DFT results

According to GFN1-xTB (tight binding), SnSi7 (space group Cm) (-1.6% biaxial strain in the (001) plane) has an average volume per atom of 23 Å^3/atom.
According to DFT (r2SCAN), Ra3Bi2O6 (space group I4/mmm) has an average volume per atom of 20 Å^3/atom.
According to DFT (r2SCAN), Li₁₄Tc₂N₉ (space group P3̄) has an average volume per atom of 10 Å^3/atom.
According to DFT (r2SCAN), SmCu₄Ag (space group F4̄3m) has an average volume per atom of 15 Å^3/atom.
At the rigid-ion Morse (force field) level, Sr₂GeO₄ (space group P2₁/m) (at 4 gigapascals) shows an average volume per atom of 15 Å^3/atom.
At the DFT (r2SCAN) level, TaCoSi₂ (space group Pnnm) shows an average volume per atom of 13 Å^3/atom.
At the DFT (r2SCAN) level, CrFe5Pt6 (space group Cmmm) shows an average volume per atom of 14 Å^3/atom.
According to CHGNet 0.3.0 (machine-learned potential), MgCo2F6 (space group P-31m) (remark: doubtful: it relaxed to a cell whose proportions differ from the given one's by over 8%) has an average volume per atom of 12 Å^3/atom.
At the DFT (r2SCAN) level, Ba₂InSn₃ (space group Fmmm) shows an average volume per atom of 36 Å^3/atom.
At the DFT (PBEsol) level, GeSn₈C (space group R3m) (at 1 gigapascals) shows an average volume per atom of 29 Å^3/atom.
According to DFT (r2SCAN), PdPtZn₃ (space group Cmcm) has an average volume per atom of 14 Å^3/atom.
According to r2SCAN+U, CuMnRh₂O₅ (space group P6̄m2) has an average volume per atom of 11 Å^3/atom.
At the DFT (r2SCAN) level, Zr₅Ga (space group P6̄2m) shows an average volume per atom of 22 Å^3/atom.
According to DFT (r2SCAN), LiAc(CN2)2 (space group P21/m) has an average volume per atom of 14 Å^3/atom.
According to DFT (r2SCAN), Li₂B₃O₄F₃ (space group P2₁2₁2₁) has an average volume per atom of 11 Å^3/atom.
At the r2SCAN+rVV10 level, TiSiOF₆ (space group P2₁/c) shows an average volume per atom of 12 Å^3/atom.